First-principles data

CsCo4Cl8 in P3 / DFT-HSE06 / calculated band gap 0.61 eV
La2Pt3Ga2 in Cmcm / DFT-r2SCAN / elastic constant (C44) 15.5 GPa / elastic constant (C55) 62.6 GPa / elastic constant (C66) 3.2 GPa